We ran r2SCAN on La2Sc2O (P4/mmm) and found that its K0 is 61 GPa.